Simulation summary

## cubic Laves phase LaPt2, (111) surface, outermost layer a half-occupied layer of Pt, subsurface La
r²SCAN results
Pt surface-atom displacement along the outward normal, referenced to the slab center: -0.08 Å

## Rb2PbSn (space group C2/c)
r2SCAN+rVV10 results
ρ: 4.75 g cm⁻³
decomposition energy (negative if stable): 19 meV atom⁻¹
cohesive energy: 2.41 eV atom⁻¹

## Fm-3m NdSe(100) on I4/mcm KN3(001)
r2SCAN+rVV10 results
remark: this method failed a lab check: work of separation
work per unit area to separate the interface into two free surfaces: 0.611 J/m2

## OsSbSe (space group P2_1/c), Se monovacancy, under the most favorable growth conditions for the defect
r2SCAN with HSE06 band edges results
remark: further charges may be stable
formation energy (charge -1, Fermi level at VBM): 4.57 eV
formation energy (charge -2, Fermi level at VBM): 5.54 eV
formation energy (charge -3, Fermi level at VBM): 7.36 eV
formation energy (charge -4, Fermi level at VBM): 9.31 eV

## Fe5Ga3Ge2 (space group Cmcm), (011) surface
r²SCAN results
surface formation energy: 1.48 J/m2

## VCr2 intermetallic (space group I4/mmm), (001) surface, 17.2 Å thin film
LDA results
E_vac − EF: 4.00 eV

## columbite-type NiNb2O6, (100) surface, outermost layer O, subsurface Nb, from the bulk band edges
r2SCAN+U results
surface ionization energy: 10.24 eV

## PtS (space group P42/m), (101) surface, ending in Pt over 2 S, from the bulk band edges
r²SCAN results
surface ionization energy: 5.51 eV

## XeBr2 (space group I4/mmm)
HSE06+D3 results
minimum optical phonon frequency ω_min at the Γ point (imaginary modes negative): 36.16 1/cm

## zirconium platinum hydride ZrPtH (space group P4/nmm)
r²SCAN results
density of states at the Fermi level: 0.30 per eV per atom

## Sr2Zn2Bi3 intermetallic (space group Cmcm)
r2SCAN+rVV10 results
volume-normalized absorption cross section of a small nanosphere in water (400–700 nm): 13 μm²/μm³
volume-normalized absorption cross section of a small nanosphere in water (700–1350 nm): 6.0 μm²/μm³

## PbCrF4 (space group I4/mcm)
HSE06 results
calculated min. direct gap: 3.69 eV
calculated Eg (with SOC): 3.11 eV

## Cu2Al2TeS3 (space group C2), F-on-Te substitution, under the most favorable growth conditions for the defect
r2SCAN with HSE06 band edges results
formation energy (charge +1, Fermi level at VBM): 0.64 eV
formation energy (charge -1, Fermi level at VBM): 4.18 eV
formation energy (charge -2, Fermi level at VBM): 7.21 eV
formation energy (charge -3, Fermi level at VBM): 9.64 eV

## NaSr2 (space group P4/nmm)
r²SCAN results
shear modulus G: 7 GPa
Young's modulus: 17 GPa

## Al2PAsO8 (space group Cmmm), shear strain of +1.2% between the [001] and [100] directions
HSE06 results
minimum optical phonon frequency ω_min at the Γ point (imaginary modes negative): 194.2 1/cm

## strontium lanthanum iron oxide Sr7LaFe8O24 (space group Pm-3m)
r2SCAN+U results
bulk modulus B: 169 GPa

## yttrium germanide YGe2 (space group P6/mmm), using the YSi2 cell parameters
HSE06 results
minimum optical phonon frequency ω_min at the Γ point (imaginary modes negative): -81.60 1/cm

## C14 YOs2 (space group P63/mmc)
r²SCAN results
reflectance at a wavelength of 450 nm: 58 %
reflectance at a wavelength of 550 nm: 62 %
reflectance at a wavelength of 633 nm: 64 %
reflectance at a wavelength of 650 nm: 64 %

## ZnTiN2 (space group I-42d)
HSE06 results
calculated band gap: 2.74 eV

## SiC, migration of the P_{Si}–V_{Si} pair, 3C, charge state 0, unpaired electrons: 1
RPA+ on HSE06's orbitals results
remark: The program warned of lost_moment; this method missed its lab check
migration energy for three-dimensional diffusion: 5.14 eV

## calcium titanium iridium germanide CaTiIr2Ge (space group I-4m2)
r²SCAN results
ε″ (interband, 3 eV): 13
ε″ (interband, 5 eV): 11

## CsHSe (space group I4mm)
vdW-DF2 results
elastic stiffness c11: 26.39 GPa
elastic stiffness c12: 16.59 GPa
elastic stiffness c13: 3.95 GPa
elastic stiffness c33: 32.89 GPa
elastic stiffness c44: -41.32 GPa

## Ga2PAs, slab cut parallel to the (010) plane, approximately 14 Å in thickness, {11-20}-oriented in the parent hexagonal frame, antimony in place of the outermost arsenic
HSE06 results
calculated direct gap Eg,dir: 1.365 eV

## Se2O5 (space group P2_1/c), P-on-Se substitution
r2SCAN+rVV10, against HSE06's band edges results
donor transition level below the conduction band minimum: 4.62 eV